Mg₂SiGeO₆ (space group C2/m, monoclinic) / HSE06 / volume of the conventional unit cell: 171.4 Å³ / number of formula units Z: 2 / volume per atom: 8.568 Å³
CoFeIr₂Zr₂ (space group C2/m, monoclinic) / r2SCAN / unit cell volume: 188.7 Å³ / number of formula units Z: 2 / volume per atom: 15.72 Å³
AuBiTe2 (space group R-3m) / PBEsol / unit cell volume (hexagonal axes, Z = 3): 330.4 Å³
Hg₃CdS₂Te₂ (space group Amm2, orthorhombic) / Stillinger-Weber (force field) / conventional cell volume: 465.3 Å³ / number of formula units Z: 2
one-dimensional long-period superstructure PdCu3 (space group P4/mmm) / MEAM (force field) / volume of the conventional unit cell: 337.0 Å³ / number of atoms in the cell: 28 / volume per atom: 12.03 Å³
CrCdNa₂F₇ (space group Ima2, orthorhombic) / PBE+U / cell volume (Z = 4): 661.3 Å³ / volume per atom: 15.03 Å³
AlB5N6 (space group P31m) / GFN1-xTB (tight binding) / unit cell volume (12 atoms): 80.86 Å³
LaSc2Br3At6 (space group Cm) / HSE06+D3(BJ) / cell volume V (24 atoms): 880.7 Å³
TcSi₇O₁₆ (space group P1, triclinic) / r2SCAN / unit cell volume: 369.6 Å³ / number of atoms in the cell: 24
Mg2NiPdGe2 (space group Ibam) / r2SCAN / unit cell volume: 399.4 Å³ / number of atoms in the cell: 24
MoCaO₃ (space group Pnma, orthorhombic) / r2SCAN+rVV10 / volume of the unit cell: 234.8 Å³ / number of atoms in the cell: 20
Cs2TlBiSe3 (space group P213) / r2SCAN+rVV10 / cell volume V (28 atoms): 1051 Å³
Ru₃MoZr₂Si₃ (space group Amm2, orthorhombic) / PET-OMat-S (machine-learned potential) / volume of the conventional unit cell (18 atoms): 276.8 Å³ / volume per atom: 15.38 Å³
Zn₆Se₂STe₃ (space group P31m, trigonal) / PBE / cell volume (Z = 1): 310.7 Å³
FeTa₄Ge (space group P4/mcc, tetragonal) / r2SCAN / cell volume V (Z = 2): 195.8 Å³
ScPtP (space group P-6m2) / HSE06 / unit cell volume: 50.59 Å³ / number of formula units Z: 1